{"formula": "PtPdGeSi", "sg": "Pmc21", "xc": "PET-MAD-S 1.6 (machine-learned potential)", "cell volume V (8 atoms) [Å³]": 125.0}
{"formula": "NiSbP", "sg": "P213", "xc": "PBE", "cell volume V (Z = 4) [Å³]": 203.2}
{"formula": "B2 cobalt monoaluminide", "sg": "Pm-3m", "xc": "PET-OMat-S (machine-learned potential)", "cell volume V [Å³]": 23.18, "number of atoms in the cell": 2}
{"formula": "omeiite (OsAs2)", "sg": "Pnnm", "xc": "r2SCAN", "cell volume V (6 atoms) [Å³]": 102.5}
{"formula": "AsIn4P2Sb", "sg": "Cm", "xc": "PET-OMAD-S (machine-learned potential)", "cell volume V [Å³]": 450.9, "number of atoms in the cell": 16, "volume per atom [Å³]": 28.18}
{"formula": "ZnCd3Te4", "sg": "P-43m", "xc": "PBE+D3(BJ)", "cell volume V [Å³]": 263.1, "number of atoms in the cell": 8, "volume per atom [Å³]": 32.89}
{"formula": "B2KNaO4", "sg": "P2_1/m", "xc": "HSE06", "cell volume V [Å³]": 223.0, "number of atoms in the cell": 16, "volume per atom [Å³]": 13.94}
{"formula": "ordered AlP0.6Sb0.4", "sg": "I-4m2", "xc": "PBEsol", "cell volume V (20 atoms) [Å³]": 473.6}
{"formula": "Ge2O4Sn", "sg": "P4_2/mbc", "xc": "r2SCAN", "cell volume V [Å³]": 422.2, "number of formula units Z": 4, "volume per atom [Å³]": 15.08}
{"formula": "NaO3", "sg": "P21", "xc": "HSE06", "remark": "doubtful: it relaxed to a cell whose proportions differ from the given one's by over 8%", "cell volume V (Z = 2) [Å³]": 108.5}
{"formula": "DyCuGe", "sg": "P63mc", "xc": "RPBE", "cell volume V (6 atoms) [Å³]": 118.2}
{"formula": "Cm6WO12", "sg": "R-3", "xc": "r2SCAN", "cell volume V (hexagonal axes) [Å³]": 844.7, "number of atoms in the cell": 57}
{"formula": "NbTa2W3", "sg": "Cmmm", "xc": "MACE-MPA-0 (machine-learned potential)", "cell volume V (24 atoms) [Å³]": 410.2}
{"formula": "AsBF6", "sg": "P2_1/c", "xc": "r2SCAN", "cell volume V [Å³]": 475.5, "number of atoms in the cell": 32}
{"formula": "scandium sesquitelluride", "sg": "P-3m1", "xc": "r2SCAN+rVV10", "cell volume V [Å³]": 153.8, "number of atoms in the cell": 5, "volume per atom [Å³]": 30.75}
{"formula": "Ba6RhPd2Pt", "sg": "R3", "xc": "r2SCAN", "cell volume V (hexagonal axes) [Å³]": 1164, "number of atoms in the cell": 30, "volume per atom [Å³]": 38.79}
{"formula": "CuSiO3", "sg": "R-3", "xc": "PBEsol", "cell volume V (hexagonal axes, 30 atoms) [Å³]": 266.0}
{"formula": "CSe2", "sg": "P42/mnm", "xc": "optB88-vdW", "cell volume V (6 atoms) [Å³]": 180.4}
{"formula": "BInN4Sc2", "sg": "Cm", "xc": "PBEsol", "cell volume V [Å³]": 197.3, "number of atoms in the cell": 16}
{"formula": "Al6CoGa2", "sg": "P-62m", "xc": "r2SCAN", "cell volume V [Å³]": 140.2, "number of formula units Z": 1, "volume per atom [Å³]": 15.58}
{"formula": "MnFeB", "sg": "Pnma", "xc": "r2SCAN", "cell volume V (Z = 4) [Å³]": 114.2}
{"formula": "Cl2H5N", "sg": "Imm2", "xc": "PBEsol+D3(BJ)", "cell volume V [Å³]": 209.2, "number of atoms in the cell": 16, "volume per atom [Å³]": 13.08}
{"formula": "cerium tetraboride", "sg": "P4/mbm", "xc": "RPBE", "cell volume V (Z = 4) [Å³]": 213.6}
{"formula": "CaSe4TeZn4", "sg": "Imm2", "xc": "PET-MAD-S 1.6 (machine-learned potential)", "cell volume V (Z = 2) [Å³]": 521.7}